compound; space group; system; method; remark; result
Na2MgPb; P63/mmc; -; r²SCAN with spin–orbit coupling; The undoped crystal's own electrons and holes change the coefficient by 10 μV/K or more up to 10²⁰ per cm³ at 300 K, up to 10²⁰ at 600 K and up to 10²⁰ at 900 K, and the second set's often at heavier doping and lower temperature too. Those values, of which some even have their sign reversed, hang on the overlap, and on giving electrons and holes the same relaxation time. r2SCAN can close a real gap. HSE06 gives these bands no gap; "carrier concentration n = p in the undoped material at 300 K 6.5e+19 cm^-3; carrier concentration n = p in the undoped material at 600 K 8.1e+19 cm^-3; carrier concentration n = p in the undoped material at 900 K 1.1e+20 cm^-3"
CuAlSnSe4; I-4; Sn vacancy; HSE06; further charges may be stable; "transition level (0/2-) above Ev 1.49 eV; transition level (0/2-) below Ec 0.09 eV"